First-principles data

Task: estimate the r2SCAN+U+rVV10 result for V2OF8 (Cc).
Answer: decomposition energy (negative if stable) 7 meV atom⁻¹